r²SCAN+rVV10 run on C7H12Cl3CuNO [No. 2] finished: volume = 10.8 Å³/atom